Computed values

| Crystal | Symmetry | System | Method | Result |
|---|---|---|---|---|
| Np3S8Th5 | R-3m, No. 166 | - | DFT-r2SCAN | distance to the convex hull 4 meV/atom; atomization energy per atom 6.20 eV per atom; DOS(EF) 0.62 per eV per atom; γ_bare 23.4 mJ/(mol K²); calculated density 9.62 g/cm³; formation energy with SOC -2.010 eV per atom |
| FeMgO10Ti4 | Amm2, No. 38 | - | r2SCAN+U, quasi-harmonic to first order, at constant pressure, with the electrons' part, if any | heat capacity at constant pressure at 300 K (r2SCAN+U) 301 J/(mol K) |
| AuMnZn2 | Fm-3m, No. 225 | - | DFT-r2SCAN | distance to the convex hull 36 meV/atom; atomization energy per atom 2.59 eV per atom; DOS(EF) 0.28 per eV per atom; γ_bare 2.64 mJ/(mol K²); calculated density 10.67 g/cm³; formation energy with SOC -0.206 eV per atom |
| CuHg2InTe4 | I-42m, No. 121 | - | DFT-PBEsol | lowest zone-center optical phonon frequency (negative if imaginary) 31.16 1/cm; αV/3 (300 K) 6.516 10⁻⁶/K; overall Grueneisen parameter (T = 300 K) 0.714; heat capacity Cp at 300 K 195.52 J/(mol K); entropy at 298.15 K 385.60 J/(mol K) |
| AsNiSc2 | Amm2, No. 38 | - | PBEsol+DMFT | Sommerfeld parameter γ 5.336 mJ/(mol K²) |
| thulium pentaphosphide (TmP5) | P2_1/m, No. 11 | - | DFT-r2SCAN | lattice vibrational entropy at 50 K 12.0 J/(mol K); lattice vibrational entropy at 100 K 42.0 J/(mol K); lattice vibrational entropy at 200 K 100.8 J/(mol K); lattice vibrational entropy at 298 K 148.2 J/(mol K); lattice vibrational entropy at 600 K 243.6 J/(mol K); lattice vibrational entropy at 1000 K 317.4 J/(mol K) |
| Ca4Ga3 | R-3m, No. 166 | - | DFT-r2SCAN | distance to the convex hull 89 meV/atom; atomization energy per atom 2.80 eV per atom; DOS(EF) 0.52 per eV per atom; γ_bare 8.47 mJ/(mol K²); calculated density 3.16 g/cm³ |
| V2Al3 | - | (100) film, about 9 Å thick ({310} on the underlying cubic axes), with Ga for the outermost Al | PBEsol+DMFT | Sommerfeld parameter γ 12.790 mJ/(mol K²) |